compound & space group & method & result \\
\hline
Hf2ZrP & Cmcm & r2SCAN & hafnium 5d occupation number per atom 3.1; occupied Hf 5d band centre relative to E_F -1.90 eV; zirconium 4d occupation number per atom 3.1; occupied Zr 4d band centre relative to E_F -1.59 eV; phosphorus 3p occupation number per atom 3.7; occupied P 3p band centre relative to E_F -4.28 eV \\
EuZnH₄ (europium zinc hydride) & Pnma, No. 62 & HSE06 & calculated E_gap 1.9 eV \\